{"compound": "K3AgF4", "space_group": "P63/mmc", "method": "HSE06", "volume of the unit cell [Å³]": 290.5, "number of formula units Z": 2}
{"compound": "Hf3Cr3As2P", "space_group": "P-6", "method": "HSE03", "unit cell volume (9 atoms) [Å³]": 134.3, "volume per atom [Å³]": 14.92}
{"compound": "Ca2MnI6", "space_group": "P-31m", "method": "r²SCAN+rVV10", "unit cell volume [Å³]": 342.9, "number of atoms in the cell": 9, "volume per atom [Å³]": 38.10}
{"compound": "KSbSeS", "space_group": "C2", "method": "r²SCAN+rVV10", "unit-cell volume [Å³]": 488.5, "number of formula units Z": 4}
{"compound": "Cu5In", "space_group": "C2/m", "method": "PBEsol", "conventional cell volume [Å³]": 154.5, "number of formula units Z": 2, "volume per atom [Å³]": 12.87}
{"compound": "LiYCu2O4", "space_group": "I41/a", "method": "r2SCAN", "unit cell volume (32 atoms) [Å³]": 343.4, "volume per atom [Å³]": 10.73}
{"compound": "ordered Si0.5Ge0.5", "space_group": "Imm2", "method": "LDA", "unit cell volume [Å³]": 174.3, "number of atoms in the cell": 8}
{"compound": "LaUSe2", "space_group": "R-3m", "method": "PBE", "unit cell volume (hexagonal axes, Z = 3) [Å³]": 313.3, "volume per atom [Å³]": 26.11}
{"compound": "Nb5CrMn4", "space_group": "P4/mmm", "method": "PBEsol", "unit cell volume (Z = 1) [Å³]": 139.7}
{"compound": "α-quartz SiO2", "space_group": "P3221", "method": "r2SCAN", "cell volume [Å³]": 113.6, "number of atoms in the cell": 9}
{"compound": "ordered Sn0.75Ge0.25Se", "space_group": "P4/mmm", "method": "PET-OMAD-S (machine-learned potential)", "unit cell volume (8 atoms) [Å³]": 201.4}
{"compound": "Ti3Ni2Al", "space_group": "P4/mmm", "method": "PBEsol", "unit cell volume (6 atoms) [Å³]": 84.22, "volume per atom [Å³]": 14.04}
{"compound": "Ti3W2Si3", "space_group": "P63/mcm", "method": "PBEsol", "volume of the conventional unit cell (Z = 2) [Å³]": 238.9}
{"compound": "KCaTa2O6", "space_group": "Pmn21", "method": "r2SCAN", "unit cell volume (Z = 2) [Å³]": 250.6}
{"compound": "Zr4CN", "space_group": "Imma", "method": "PBEsol", "unit cell volume (24 atoms) [Å³]": 393.1}
{"compound": "Sc2AlGa3As6", "space_group": "P31m", "method": "PBEsol", "unit cell volume [Å³]": 294.6, "number of formula units Z": 1, "volume per atom [Å³]": 24.55}
{"compound": "Ba5Nb16O25", "space_group": "I4/mmm", "method": "r2SCAN", "unit-cell volume [Å³]": 1248, "number of atoms in the cell": 92}
{"compound": "BaSiO3", "space_group": "P212121", "method": "HSE06", "cell volume V [Å³]": 323.8, "number of formula units Z": 4}
{"compound": "CuGa5O8", "space_group": "F-43m", "method": "r²SCANh", "unit cell volume [Å³]": 570.1, "number of atoms in the cell": 56, "volume per atom [Å³]": 10.18}
{"compound": "Rb2NbBr2I4", "space_group": "I4/mmm", "method": "PBEsol", "unit-cell volume (Z = 2) [Å³]": 665.8, "volume per atom [Å³]": 36.99}
{"compound": "KVI3", "space_group": "Fddd", "method": "r²SCAN+U+rVV10", "unit cell volume (Z = 16) [Å³]": 3079}
{"compound": "antifluorite Rb2Te", "method": "r²SCAN+rVV10", "volume of the conventional unit cell (Z = 4) [Å³]": 608.9}
{"compound": "Pd3Bi2Se2", "space_group": "C2/m", "method": "PBE", "unit cell volume [Å³]": 635.2, "number of atoms in the cell": 28}
{"compound": "LaSO", "space_group": "Cmce", "method": "vdW-DF", "unit cell volume (24 atoms) [Å³]": 495.9, "volume per atom [Å³]": 20.66}